{"formula": "FeMnSi2O6", "sg": "C2/c, No. 15", "case": "(110) face, terminated by O over Mn, from the bulk band edges", "xc": "r²SCAN+U", "surface ionization energy [eV]": 6.19}
{"formula": "Mg2Ge2As3P", "sg": "C2, No. 5", "case": "(100) face, terminated by half a layer of As over MgGe, from the bulk band edges", "xc": "r²SCAN", "surface ionization energy [eV]": 5.36}